Within r²SCAN + spin-orbit coupling, Mn3Fe2 (R-3m, No. 166) is found to have a MAE/V of -3.24 MJ/m³ and an E_MAE of -0.27 meV per magnetic atom.